Simulation summary

Sc₃C₄ (P4/mmm) was studied in r2SCAN, where its total spin moment per formula unit equals 0.00 μB.

Within PBE, Ta₂IrB₂ (P4/mbm) is found to have a total magnetic moment of 0.00 μB per formula unit.

Within rSCAN, Fe₂Co₂Ni (I4mm) (remark: another spin order may be lower) is found to have a magnetic moment of 9.08 μB/formula unit.

TaNbOs8 (Pm) was studied in r2SCAN, where its net moment equals 0.00 μB/formula unit.

Cs₄TlMn₃Br₁₂ (Im3̄m) was studied in r²SCAN+U+rVV10, where its total spin moment equals 0.00 μB/formula unit.

Ti₃AuRh₂ (P4/mmm) was studied in HISS, where its total spin moment per formula unit equals 2.62 μB.

InNbO₃ (R3̄) was studied in r2SCAN, where its total spin moment equals 0.00 μB/formula unit.

BeV2O4 (Pnma) was studied in r2SCAN (remark: the magnetic order is undecided), where its net magnetisation per formula unit equals 4.00 Bohr magnetons.

Within HSE06, BaCuF₄ (Cmcm) is found to have a total magnetic moment of 0.00 μB/formula unit.

Within r2SCAN, Y₂Ni₃Zn (Fmmm) is found to have a magnetic moment of 0.46 μB/formula unit.

Within r2SCAN, LuBiO₃ (P3m1) is found to have a magnetic moment of 0.00 μB/formula unit.

Ta₂WVS₈ (P3m1) was studied in mBEEF (remark: doubtful; another spin order may be lower), where its net magnetic moment equals 0.98 μB/formula unit.

Within HSE06, Mo₂CoRh₅ (Amm2) (remark: other calculations of this phase find no net moment) is found to have a total spin moment of 2.58 μB per formula unit.

Within TASK, MgMnCl6 (P312) (remark: another spin order may be lower) is found to have a magnetic moment of 3.00 μB/formula unit.

Within r²SCANh, BiTa7V7ReO40 (Cm) is found to have a magnetic moment of 0.00 μB/formula unit.

Co₃Cu₂AgIn₂ (R3m) was studied in r2SCAN (remark: another spin order may be lower), where its magnetic moment equals 5.03 μB/formula unit.